Within r²SCAN, monoclinic Sm(SO$_{4}$)(OH) in P2$_{1}$/c, no. 14 is found to have a H-site V$_{zz}$ of 4.06 ×10²¹ V/m², a (V$_{xx}$ − V$_{yy}$)/V$_{zz}$ at the H site of 0.02, a size of the H NMR quadrupolar coupling C$_{Q}$ of 0.281 MHz, a highest pure quadrupole resonance frequency of hydrogen of 0.212 MHz, a S-site V$_{zz}$ of 1.67 ×10²¹ V/m² and a (V$_{xx}$ − V$_{yy}$)/V$_{zz}$ at the S site of 0.50.
hexagonal scandium ruthenium silicide ScRuSi in P-62m, no. 189 was studied in r²SCAN, where its Sc-site V$_{zz}$ equals -1.15 ×10²¹ V/m², its (V$_{xx}$ − V$_{yy}$)/V$_{zz}$ at the Sc site equals 0.82, its size of the Sc NMR quadrupolar coupling C$_{Q}$ equals 6.11 MHz, its highest pure quadrupole resonance frequency of scandium equals 1.21 MHz, its Ru-site V$_{zz}$ equals 8.22 ×10²¹ V/m² and its (V$_{xx}$ − V$_{yy}$)/V$_{zz}$ at the Ru site equals 0.36.
Tl3BSeS2 in P21/m was studied in r2SCAN+rVV10, where its S-site V$_{zz}$ equals 5.77 ×10²¹ V/m², its (V$_{xx}$ − V$_{yy}$)/V$_{zz}$ at the S site equals 0.66, its size of the S NMR quadrupolar coupling C$_{Q}$ equals 9.69 MHz and its highest pure quadrupole resonance frequency of sulfur equals 5.19 MHz.
Within r²SCAN, tetragonal Sr-Mg-Pd-Zn compound Sr$_{2}$MgPd$_{4}$Zn$_{3}$ in P-4m2, no. 115 is found to have a Sr-site V$_{zz}$ of 0.69 ×10²¹ V/m², a (V$_{xx}$ − V$_{yy}$)/V$_{zz}$ at the Sr site of 0.02, a size of the Sr NMR quadrupolar coupling C$_{Q}$ of 5.07 MHz, a highest pure quadrupole resonance frequency of strontium of 0.845 MHz, a Mg-site V$_{zz}$ of 0.51 ×10²¹ V/m² and a (V$_{xx}$ − V$_{yy}$)/V$_{zz}$ at the Mg site of 0.00.
Within r²SCAN, orthorhombic Sr-Mg-Ag-In compound SrMgAgIn$_{2}$ in Imm2, no. 44 is found to have a Sr-site V$_{zz}$ of 3.01 ×10²¹ V/m², a (V$_{xx}$ − V$_{yy}$)/V$_{zz}$ at the Sr site of 0.21, a size of the Sr NMR quadrupolar coupling C$_{Q}$ of 22.2 MHz, a highest pure quadrupole resonance frequency of strontium of 3.69 MHz, a Mg-site V$_{zz}$ of -0.35 ×10²¹ V/m² and a (V$_{xx}$ − V$_{yy}$)/V$_{zz}$ at the Mg site of 0.47.
Sr2FeWO6 in P21/c was studied in r2SCAN+U, where its W-site V$_{zz}$ equals 6.04 ×10²¹ V/m² and its (V$_{xx}$ − V$_{yy}$)/V$_{zz}$ at the W site equals 0.39.
Within r2SCAN+rVV10, triclinic C$_{6}$H$_{16}$N$_{2}$O$_{10}$Te$_{2}$V$_{2}$ in P-1, no. 2 is found to have a N-site V$_{zz}$ of -2.86 ×10²¹ V/m², a (V$_{xx}$ − V$_{yy}$)/V$_{zz}$ at the N site of 0.71, a size of the N NMR quadrupolar coupling C$_{Q}$ of 1.42 MHz, a highest pure quadrupole resonance frequency of nitrogen of 1.31 MHz, a V-site V$_{zz}$ of 2.93 ×10²¹ V/m² and a (V$_{xx}$ − V$_{yy}$)/V$_{zz}$ at the V site of 1.
Within r2SCAN+U, cubic sodium silver copper fluoride Na$_{4}$AgCu$_{3}$F$_{12}$ in Im-3, no. 204 is found to have a Na-site V$_{zz}$ of 0.51 ×10²¹ V/m², a (V$_{xx}$ − V$_{yy}$)/V$_{zz}$ at the Na site of 0.00, a size of the Na NMR quadrupolar coupling C$_{Q}$ of 1.28 MHz, a highest pure quadrupole resonance frequency of sodium of 0.638 MHz, an Ag-site V$_{zz}$ of 0.00 ×10²¹ V/m² and a Cu-site V$_{zz}$ of -16.1 ×10²¹ V/m².
monoclinic yttrium ruthenium silicide Y$_{2}$Ru$_{2}$Si in C2/c, no. 15 was studied in r²SCAN, where its Y-site V$_{zz}$ equals 9.69 ×10²¹ V/m², its (V$_{xx}$ − V$_{yy}$)/V$_{zz}$ at the Y site equals 0.93, its Ru-site V$_{zz}$ equals -13.3 ×10²¹ V/m², its (V$_{xx}$ − V$_{yy}$)/V$_{zz}$ at the Ru site equals 0.53, its size of the Ru NMR quadrupolar coupling C$_{Q}$ equals 148 MHz and its highest pure quadrupole resonance frequency of ruthenium equals 42.4 MHz.
Within r²SCAN, Ba8Sn2Ge in C2/m is found to have a Sn-site V$_{zz}$ of 6.69 ×10²¹ V/m², a (V$_{xx}$ − V$_{yy}$)/V$_{zz}$ at the Sn site of 0.77, a Ge-site V$_{zz}$ of 3.61 ×10²¹ V/m², a (V$_{xx}$ − V$_{yy}$)/V$_{zz}$ at the Ge site of 0.19, a size of the Ge NMR quadrupolar coupling C$_{Q}$ of 17.1 MHz and a highest pure quadrupole resonance frequency of germanium of 2.84 MHz.
Within r2SCAN+rVV10, monoclinic C$_{5}$H$_{5}$N$_{3}$O in P2$_{1}$/c, no. 14 is found to have an O-site V$_{zz}$ of -14.1 ×10²¹ V/m², a (V$_{xx}$ − V$_{yy}$)/V$_{zz}$ at the O site of 0.44, a size of the O NMR quadrupolar coupling C$_{Q}$ of 8.75 MHz and a highest pure quadrupole resonance frequency of oxygen of 2.53 MHz.
cubic chromium carbide Cr$_{23}$C$_{6}$ in Fm-3m, no. 225 was studied in r²SCAN, where its C-site V$_{zz}$ equals 0.49 ×10²¹ V/m² and its (V$_{xx}$ − V$_{yy}$)/V$_{zz}$ at the C site equals 0.32.